Ta2NbVN4 (Amm2) by GGA-PBE => volume of the conventional unit cell 166.9 Å³, number of formula units Z 2
Hf3Nb2Si3 (#193) by r²SCAN => volume of the conventional unit cell (Z = 2) 278.9 Å³, volume per atom 17.43 Å³
Sc2RuAu (#221) by GGA-PBEsol => unit cell volume 275.7 Å³, number of atoms in the cell 16, volume per atom 17.23 Å³
Os2TiGe (Fm-3m) by r²SCAN+rVV10 => unit cell volume (Z = 4) 223.5 Å³
KLuSe2 (P-3m1) by GGA-PBEsol => cell volume V (4 atoms) 109.6 Å³
raspite (PbWO4) (#14) by r²SCAN => cell volume V (24 atoms) 363.8 Å³, volume per atom 15.16 Å³
Ag3AuAl (#8) by PET-OMAD-S (machine-learned potential) => unit cell volume 163.4 Å³, number of formula units Z 2
Ca5Mn4O12 (#189) by PBE+U => unit-cell volume 241.9 Å³, number of formula units Z 1, volume per atom 11.52 Å³
Cs2C14Te3 (#2) by r²SCAN+rVV10 => cell volume (19 atoms) 385.3 Å³
K2ClI (#166) by PBEsol+D3(BJ) => unit cell volume (hexagonal axes) 404.4 Å³, number of formula units Z 3
Sn4S6SeTe (P3m1) by PBE+D3(BJ) => volume of the conventional unit cell 276.5 Å³, number of atoms in the cell 12
ScTaO4 (#115) by SevenNet-l3i5 (machine-learned potential) => unit-cell volume (Z = 1) 64.65 Å³, volume per atom 10.77 Å³
CuGeAsSe (R3m) by r²SCAN => unit cell volume (hexagonal axes) 261.6 Å³, number of formula units Z 3, volume per atom 21.80 Å³
B1 PbSe by r²SCAN+D4 => unit-cell volume (Z = 4) 232.9 Å³
Ga2Al4P3As3 (P3m1) by mBEEF => cell volume (12 atoms) 259.8 Å³, volume per atom 21.65 Å³
Ca2TiSnO6 (#123) by GGA-PBE => unit cell volume (10 atoms) 125.7 Å³